DFT results

Q: What does r²SCAN give for a (110)-oriented Ca₂Bi₃ surface (C2/m, monoclinic) (12.0 Å slab)?
A: The mean nearest-neighbor separation is 3.201 Å, the z_max − z_min of the slab's atomic positions is 10.22 Å and the smallest interatomic separation is 3.142 Å.

Task: estimate the GGA-PBEsol result for V₂Mn₃Au (P6₃/mmc, hexagonal) (at the lattice parameters of Nb₂Mn₃Au).
Answer: mean nearest-neighbor separation 2.451 Å and average distance from the V site to its 16 nearest neighbors 2.892 Å

Task: estimate the HSE result for a (101̄0)-oriented BeZn₂STe₂ surface (P6₃mc, hexagonal) (6.9 Å slab).
Answer: mean nearest-neighbor separation 2.330 Å, z_max − z_min of the slab's atomic positions 5.377 Å and smallest interatomic separation 1.958 Å

Q: What does r²SCAN give for TiNiGe (P6̄2m, hexagonal) (+1.6% biaxial strain parallel to (101̄0), zero out-of-plane strain)?
A: The mean nearest-neighbor separation is 2.480 Å, the shortest Ni–neighbor distance in the first coordination shell is 2.386 Å and the maximum first-shell Ni–neighbour separation r_max is 3.005 Å.

Task: estimate the r²SCAN result for In₂Al₂AsSb₃ (R3m, rhombohedral) (at the lattice parameters of In₂Al₂PSb₃).
Answer: mean nearest-neighbor separation 2.636 Å and average distance from the As site to its 4 nearest neighbors 2.573 Å

Task: estimate the GGA-PBEsol result for Zr₃SnN (Cmcm, orthorhombic) (at the lattice parameters of Ti₃SnN).
Answer: mean nearest-neighbor separation 2.261 Å and average distance from the Zr site to its 2 nearest neighbors 2.139 Å

Q: What does rVV10 give for O (P4₁2₁2, tetragonal) (remark: doubtful)?
A: The mean nearest-neighbor separation is 1.228 Å and the a is 3.963 Å.

Q: What does r²SCAN give for hexagonal WSi2 (P6222) (+2% biaxial strain in the (10-10) plane, other dimensions held)?
A: The mean nearest-neighbor separation is 2.604 Å, the shortest W–neighbor distance in the first coordination shell is 2.613 Å and the maximum first-shell W–neighbour separation r_max is 2.708 Å.